Formula	Space group	Theory	Remark	Result
rhombohedral Sc₂VMoC₄	#166	r2SCAN	-	conventional cell volume (hexagonal axes) 258.7 Å³; number of atoms in the cell 24; volume per atom 10.78 Å³
monoclinic HgTeSe₂	#12	rev-vdW-DF2	-	conventional cell volume 220.6 Å³; number of formula units Z 2; volume per atom 27.58 Å³
cubic Ti₂Fe₂C	#227	r2SCAN	-	conventional cell volume 1471 Å³; number of atoms in the cell 120
cubic Cs₂AgRhF₆	#225	HSE06	-	conventional cell volume 714.5 Å³; number of formula units Z 4; volume per atom 17.86 Å³
orthorhombic Ba₂NiO₃	#71	r2SCAN	-	conventional cell volume 198.0 Å³; number of formula units Z 2
Ti3Ni	Cmcm	SevenNet-l3i5 (machine-learned potential)	doubtful: it relaxed to a cell whose proportions differ from the given one's by over 8%	conventional cell volume 248.8 Å³; number of formula units Z 4
K2SiBrI5	I4mm	PBEsol	-	conventional cell volume 659.7 Å³; number of atoms in the cell 18
orthorhombic CaRh₂O₄	#62	r2SCAN	-	conventional cell volume (28 atoms) 303.2 Å³; volume per atom 10.83 Å³